Calculated properties

r2SCAN gives MgZn2BeO4 (I-42m) a Mg c-axis RMS displacement at 298 K of 0.082 Å, a u_rms,⊥c(Mg, 298 K) of 0.075 Å, a Zn c-axis RMS displacement at 298 K of 0.078 Å, a u_rms,⊥c(Zn, 298 K) of 0.078 Å, a Be c-axis RMS displacement at 298 K of 0.079 Å and a u_rms,⊥c(Be, 298 K) of 0.076 Å.
r2SCAN predicts that Al2Si2O7 (C2/c) has a r.m.s. amplitude of vibration of oxygen parallel to the a axis at 298 K of 0.078 Å, an rms vibrational amplitude of O in the b direction at 298 K of 0.074 Å and an O c-axis RMS displacement at 298 K of 0.074 Å.
r2SCAN predicts that Cs2AsOF5 (I4mm) has a F c-axis RMS displacement at 298 K of 0.184 Å and a u_rms,⊥c(F, 298 K) of 0.179 Å.
r2SCAN gives Li2Ag3PuO6 (C2/m) a r.m.s. amplitude of vibration of plutonium parallel to the a axis at 298 K of 0.082 Å, an rms vibrational amplitude of Pu in the b direction at 298 K of 0.081 Å, a Pu c-axis RMS displacement at 298 K of 0.087 Å, a r.m.s. amplitude of vibration of oxygen parallel to the a axis at 298 K of 0.109 Å, an rms vibrational amplitude of O in the b direction at 298 K of 0.108 Å and an O c-axis RMS displacement at 298 K of 0.104 Å.
r2SCAN predicts that EuAl2S4 (europium thioaluminate) (Cccm) has a r.m.s. amplitude of vibration of europium parallel to the a axis at 298 K of 0.124 Å, an rms vibrational amplitude of Eu in the b direction at 298 K of 0.104 Å, a Eu c-axis RMS displacement at 298 K of 0.101 Å, a r.m.s. amplitude of vibration of aluminum parallel to the a axis at 298 K of 0.077 Å, an rms vibrational amplitude of Al in the b direction at 298 K of 0.103 Å and an Al c-axis RMS displacement at 298 K of 0.104 Å.
r2SCAN gives Ba2CuHgO4 (Hg-1201) (P4/mmm) a Ba c-axis RMS displacement at 298 K of 0.085 Å, a u_rms,⊥c(Ba, 298 K) of 0.084 Å, a Cu c-axis RMS displacement at 298 K of 0.094 Å, a u_rms,⊥c(Cu, 298 K) of 0.065 Å, a Hg c-axis RMS displacement at 298 K of 0.101 Å and a u_rms,⊥c(Hg, 298 K) of 0.120 Å.
r²SCAN+U predicts that CaLaCrTiO6 (Pc) has a r.m.s. amplitude of vibration of calcium parallel to the a axis at 298 K of 0.081 Å, an rms vibrational amplitude of Ca in the b direction at 298 K of 0.085 Å, a Ca c-axis RMS displacement at 298 K of 0.084 Å, a r.m.s. amplitude of vibration of lanthanum parallel to the a axis at 298 K of 0.070 Å, an rms vibrational amplitude of La in the b direction at 298 K of 0.073 Å and a La c-axis RMS displacement at 298 K of 0.069 Å.
r2SCAN gives m-Ni4B3 a r.m.s. amplitude of vibration of nickel parallel to the a axis at 298 K of 0.065 Å, an rms vibrational amplitude of Ni in the b direction at 298 K of 0.063 Å, a Ni c-axis RMS displacement at 298 K of 0.072 Å, a r.m.s. amplitude of vibration of boron parallel to the a axis at 298 K of 0.068 Å, an rms vibrational amplitude of B in the b direction at 298 K of 0.076 Å and a B c-axis RMS displacement at 298 K of 0.074 Å.
r2SCAN predicts that YCrS3 (Pnma) has a r.m.s. amplitude of vibration of sulfur parallel to the a axis at 298 K of 0.083 Å, an rms vibrational amplitude of S in the b direction at 298 K of 0.089 Å and a S c-axis RMS displacement at 298 K of 0.086 Å.
r²SCAN+U+rVV10 gives Sr2CrO3Br (P4/nmm) a Br c-axis RMS displacement at 298 K of 0.111 Å and a u_rms,⊥c(Br, 298 K) of 0.092 Å.
r2SCAN gives Mg3(BO3)(OH)3 (P63/m) an O c-axis RMS displacement at 298 K of 0.085 Å and a u_rms,⊥c(O, 298 K) of 0.076 Å.
r2SCAN predicts that RbK2Zn2F7 (I4/mmm) has a Rb c-axis RMS displacement at 298 K of 0.103 Å, a u_rms,⊥c(Rb, 298 K) of 0.102 Å, a K c-axis RMS displacement at 298 K of 0.105 Å, a u_rms,⊥c(K, 298 K) of 0.132 Å, a Zn c-axis RMS displacement at 298 K of 0.088 Å and a u_rms,⊥c(Zn, 298 K) of 0.081 Å.